{"formula": "tungsten (100) [Im-3m]/diniobium carbide (100) [Pnma] junction", "xc": "r2SCAN+rVV10", "work of interfacial separation [J m-2]": 5.79, "shortest nearest-neighbour distance across the interface [angstrom]": 2.26, "contact potential [eV]": 0.734}
{"formula": "B2K3O6Y", "sg": "No. 58", "xc": "r2SCAN", "E above hull [meV atom⁻¹]": 0.0, "energy of cohesion [eV per atom]": 5.71, "mass density [g/cm^3]": 3.05}